Computed values

Q: What does DFT-HSE06 give for rutile-type cobalt fluoride?
A: The calculated band gap is 5.02 eV.